DFT results

Within PBE+SOC, rock salt MgTe is found to have a cell volume V of 213.4 Å³ and a number of formula units Z of 4.
Within MACE-MPA-0 (machine-learned potential), GaCuLa2Sb in P4/mmm is found to have a cell volume V of 141.1 Å³, a number of formula units Z of 1 and a volume per atom of 28.23 Å³.
Within r2SCAN+U, MnFeTiP3O12 in R3c is found to have a cell volume V (hexagonal axes) of 1334 Å³ and a number of formula units Z of 6.
Within DFT-PBE, Pb3La5N in I4/mcm is found to have a cell volume V of 1157 Å³ and a number of atoms in the cell of 36.